Calculated properties

crystal; space group; system; theory; remark; result; experiment
Pd2Ta3; I4/mmm, #139; (001) in-plane biaxial strain of +2%; SevenNet-0 (machine-learned potential); without LO-TO splitting; highest-frequency Γ mode without LO–TO splitting 175 cm-1; -
Nb3Ir2Pt; P4/mmm; -; r2SCAN meta-GGA; -; "interband part of Im ε(ω) at a photon energy of 3 eV 22; interband part of Im ε(ω) at a photon energy of 5 eV 15"; -
MoIn3O7; P21, #4; -; r2SCAN+U; -; "opposite-spin valence band edge below the VBM 0.97 eV; CBM offset between the two spin channels 0.34 eV"; -
Hf5O2N5; C2/m, #12; -; r2SCAN meta-GGA; -; calculated electronic band gap 0.0 eV; -
AuCsTe; Cmcm, #63; -; GGA-PBEsol; -; mh* (harmonic average over directions) 0.602 m_e; -
Sn2Hf2Sc2C; I4/mmm, #139; -; r2SCAN meta-GGA; -; "ρ × λ (worst axis) 28.5 ×10⁻¹⁶ Ω m²; spin polarization of the current 3 %"; -
Zn3CoFe8O16; P-4m2; -; r2SCAN+U; without scattering by spins; "κL along a at 300 K (BTE, r2SCAN+U) 19.77 W m⁻¹ K⁻¹; lattice thermal conductivity along the b axis at 300 K (BTE, r2SCAN+U) 19.77 W m⁻¹ K⁻¹; κph ∥ c (300 K, BTE, r2SCAN with Hubbard U) 19.70 W m⁻¹ K⁻¹; largest eigenvalue of κ_lat (r2SCAN+U, phonon BTE, T = 300 K) 19.77 W m⁻¹ K⁻¹; orientation-averaged κph at 300 K with all elements monoisotopic (Boltzmann transport, r2SCAN with a Hubbard U correction) 19.95 W m⁻¹ K⁻¹"; -
In7Ag2La3; R-3m, #166; -; r2SCAN meta-GGA; -; "nearest-neighbour Ag–In distance 2.84 angstrom; closest In–In contact distance 2.97 angstrom; nearest-neighbour La–In distance 3.51 angstrom; nearest-neighbour La–Ag distance 3.53 angstrom"; -
OsCeSi; P4/nmm, #129; -; r2SCAN meta-GGA; -; "5d orbital population per Ce atom (occupied states) 2.4; EF-referenced center of mass of the occupied Ce 5d partial DOS -2.11 eV; 4f orbital population per Ce atom (occupied states) 1.1; EF-referenced center of mass of the occupied Ce 4f partial DOS -0.47 eV; 5d orbital population per Os atom (occupied states) 7.1; EF-referenced center of mass of the occupied Os 5d partial DOS -2.77 eV"; -
A15 V3Pd; Pm-3n; Zn substituting for V, 8.33% Zn; MVS; -; density of states N(E) averaged over approximately EF ± 0.4 eV 1.028 states/eV per atom; -
Li3Ta3OS2F12; P4/n; -; r2SCANh; -; static εr 6; -
KTP-type thallium titanyl phosphate; -; -; r2SCAN meta-GGA; -; "energy above the convex hull 0.0 meV atom⁻¹; cohesion energy 5.61 eV per atom; theoretical density 5.42 g cm⁻³; heat of formation with spin-orbit effects included -2.543 eV per atom"; density 5.41 g/cm³ (single crystal)
La2NiIrO6; P21/c; (11-3) surface, ending in O over 3 O; r2SCAN meta-GGA; -; average surface stress (fxx + fyy)/2 (positive in tension) 0.8 N/m; -
Si(100)/ZnSiAs2(100) interface, lattice match 2; -; -; r2SCAN+rVV10 with HSE06 band edges; this method missed its lab check; "hole barrier from Si into ZnSiAs2 -0.31 eV; electron barrier from ZnSiAs2 into Si -0.88 eV"; -
GaIn3P3Sb; Amm2, #38; -; r2SCAN+SOC; -; CBM effective mass 0.06 m_e; -
KCaTiBr6; C2/c; -; r2SCAN+U+rVV10; -; "energy above the convex hull 28 meV atom⁻¹; theoretical density 3.37 g cm⁻³"; -
Y12Co6In; Im-3; -; r2SCAN meta-GGA; -; "4d orbital population per Y atom (occupied states) 2.1; EF-referenced center of mass of the occupied Y 4d partial DOS -1.43 eV; 3d orbital population per Co atom (occupied states) 7.9; EF-referenced center of mass of the occupied Co 3d partial DOS -1.80 eV; 5s orbital population per In atom (occupied states) 1.2; EF-referenced center of mass of the occupied In 5s partial DOS -5.46 eV"; -
AlYGeO5; Pbam, #55; [100]–[001] shear strain: +3.38%; GGA-PBEsol; -; calculated Eg^dir 3.999 eV; -
Y2Se2S; Cmcm; at 300 K; r2SCAN meta-GGA; -; "cutoff frequency for 50% of the phonon heat transport 73 cm-1; cutoff frequency for 90% of the phonon heat transport 199 cm-1"; -
TiMnCaSrO6; P4mm, #99; -; r2SCAN+U; -; "ratio of bulk modulus to shear modulus 1.58; speed of sound (longitudinal) 8.36 km s⁻¹; transverse wave speed cT 4.90 km s⁻¹; Debye-averaged speed of sound 5.43 km s⁻¹; Debye temperature TD 723 K; minimal lattice thermal conductivity (k_min) 2.0 W m⁻¹ K⁻¹"; -
Ir2CuAgAl4; C222; -; PET-OMat-S (machine-learned potential); -; bulk modulus B 169 GPa; -
PdHf2Te3Se3; R3, #146; -; HSE06 hybrid DFT; -; calculated Eg^dir 0.986 eV; -
Rh2LaGeN; Cmcm, #63; -; r2SCAN meta-GGA; -; "C11 209 GPa; C12 134 GPa; C13 139 GPa; C22 250 GPa; C23 123 GPa; C33 271 GPa"; -
Ga2Si2O7; P21/c, #14; -; r2SCAN meta-GGA; -; "ratio of bulk modulus to shear modulus 1.83; speed of sound (longitudinal) 7.28 km s⁻¹; transverse wave speed cT 4.10 km s⁻¹; Debye-averaged speed of sound 4.56 km s⁻¹; Debye temperature TD 611 K; minimal lattice thermal conductivity (k_min) 1.7 W m⁻¹ K⁻¹"; -
AlGa3P2As2; Fmm2, #42; -; HSE06 hybrid DFT; -; calculated electronic band gap 1.9 eV; -
TiTa2Ge2; P4/mbm; +6.75% shear strain between [001] and [100]; PBEsol+DMFT; -; "largest lasting magnetic moment of any d shell in the paramagnetic regime 0.092 Bohr magnetons; highest instantaneous on-site magnetic moment of the d electrons 1.600 Bohr magnetons; quasiparticle mass enhancement factor m*/mb 1.078"; -
Sn3InMg5; P63/mcm, #193; -; r2SCAN meta-GGA; -; "optical absorption per unit volume of a small spherical particle in water between 400 and 700 nm 7.8 μm²/μm³; optical absorption per unit volume of a small spherical particle in water between 700 and 1350 nm 2.1 μm²/μm³"; -
Fe2CoPt; I-4m2; -; GGA-PBEsol; -; ΔEf -0.1 eV per atom; -
germanium; -; Si–In defect pair (Si(Ge)–In(Ge)); HSE06 hybrid DFT; -; complex binding energy (energy released on pairing) for In(Ge)^- + Si(Ge)^0 -> (In(Ge)–Si(Ge))^- -0.02 eV; -
BPSe4; P222, #16; -; r2SCAN+rVV10; -; "electron mass parallel to the b-axis 0.83 m_e; effective electron mass in the a direction 1.2 m_e; effective mass of electrons along the crystallographic c axis 6.8 m_e"; -
amorphous Al3O3N; -; Ga on Al's site, mean over sites; HSE06 hybrid DFT; "this method failed its lab check in oxides; a learned potential made the glass"; "(-/2-) double acceptor level above the valence band 3.10 eV; (-/2-) double acceptor level below the conduction band 1.47 eV; (0/2-) transition level above the valence band 3.97 eV; (0/2-) transition level below the conduction band 0.60 eV"; -
CaPtAl2Si; I4mm; -; r2SCAN meta-GGA; -; "5d orbital population per Pt atom (occupied states) 9.1; EF-referenced center of mass of the occupied Pt 5d partial DOS -4.12 eV; 3p orbital population per Al atom (occupied states) 2.2; EF-referenced center of mass of the occupied Al 3p partial DOS -4.07 eV; 3p orbital population per Si atom (occupied states) 3.4; EF-referenced center of mass of the occupied Si 3p partial DOS -3.09 eV"; -